Simulation summary

Al₄P₃N (space group P4̄3m) was studied in PET-OMat-S (machine-learned potential), where its volume of the unit cell (8 atoms) equals 141.9 Å³.

Within LAK, CoRuGeSi (space group P4mm) is found to have a volume of the unit cell (Z = 1) of 52.54 Å³ and a volume per atom of 13.13 Å³.

Sc₃GaTe₂ (space group C2/m) was studied in r2SCAN meta-GGA, where its volume of the unit cell equals 583.2 Å³, its number of formula units Z equals 4 and its volume per atom equals 24.30 Å³.

B₁₂PbSi (space group P4/mmm) was studied in PET-MAD-S 1.6 (machine-learned potential), where its volume of the unit cell equals 142.4 Å³ and its number of formula units Z equals 1.

SrSnO₃ (space group Imma) was studied in PET-OMAD-S+D3(BJ) (machine-learned potential), where its volume of the unit cell (20 atoms) equals 259.6 Å³.

Within HSE06 hybrid DFT, ordered Ga₀.₅Al₀.₅P₀.₂₅Sb₀.₇₅ (space group Cm) is found to have a volume of the unit cell of 427.9 Å³ and a number of atoms in the cell of 16.

Zr₂Pt₇ (space group C2/m) was studied in MACE-MPA-0 (machine-learned potential), where its volume of the unit cell (18 atoms) equals 311.4 Å³.

Within GGA-PBE, ordered In₀.₅Al₀.₅Sb (space group P4̄m2) is found to have a volume of the unit cell of 131.7 Å³, a number of atoms in the cell of 4 and a volume per atom of 32.92 Å³.

Within r2SCAN meta-GGA, Tl₂Si₂O₇ (space group C2/m) is found to have a volume of the unit cell of 281.8 Å³ and a number of atoms in the cell of 22.

In4GaAs2Sb3 (space group Imm2) was studied in PET-OMat-S (machine-learned potential), where its volume of the unit cell equals 648.4 Å³ and its number of atoms in the cell equals 20.

Within GGA-PBEsol, Mg₆Si₄C₄O₇ (space group P3̄m1) is found to have a volume of the unit cell (21 atoms) of 204.5 Å³.

Within r2SCANh, Ag₂₄PoS₇Br₈ (space group P1̄) is found to have a volume of the unit cell (40 atoms) of 930.4 Å³.

Within HSE06 hybrid DFT, W₂Al₂S₅O₃ (space group Imm2) is found to have a volume of the unit cell (24 atoms) of 372.3 Å³.

Within MACE-MPA-0 (machine-learned potential), Ti₆In₂O (space group P4/mmm) is found to have a volume of the unit cell of 146.2 Å³ and a number of formula units Z of 1.

Within GGA-PBEsol, Na₂Ni₃SbO₈ (space group R3̄m) is found to have a volume of the unit cell (hexagonal axes, 42 atoms) of 470.1 Å³.

Cd₄TeSe₃ (space group P4̄3m) was studied in DFT-LDA, where its volume of the unit cell equals 229.8 Å³ and its number of formula units Z equals 1.

Within r2SCAN meta-GGA, LuSc₃Os₈ (space group P3m1) is found to have a volume of the unit cell (12 atoms) of 200.9 Å³.

Within r2SCAN meta-GGA, Mn₆Fe (space group C2/m) is found to have a volume of the unit cell of 191.1 Å³ and a number of atoms in the cell of 14.

TaPd₂Cu (space group Fmmm) was studied in GGA-PBEsol (remark: doubtful: it relaxed to a cell whose proportions differ from the given one's by over 8%), where its volume of the unit cell equals 229.5 Å³, its number of formula units Z equals 4 and its volume per atom equals 14.34 Å³.

Within PBE+U, Li2MnV2O7 (space group Cmcm) is found to have a volume of the unit cell of 491.0 Å³ and a number of formula units Z of 4.

Nd₂O₂S (space group P3̄m1) was studied in GGA-PBEsol, where its volume of the unit cell (5 atoms) equals 85.83 Å³.

ordered Hg₀.₅Cd₀.₅S₂C₂N₂ (space group I4̄) was studied in r2SCAN meta-GGA, where its volume of the unit cell equals 572.6 Å³ and its number of atoms in the cell equals 28.

Within DFT-LDA, In₃PAs₂ (space group Imm2) is found to have a volume of the unit cell of 316.9 Å³ and a number of atoms in the cell of 12.

Within r2SCAN meta-GGA, SrNiPdAs₂ (space group P4/nmm) is found to have a volume of the unit cell (10 atoms) of 187.8 Å³.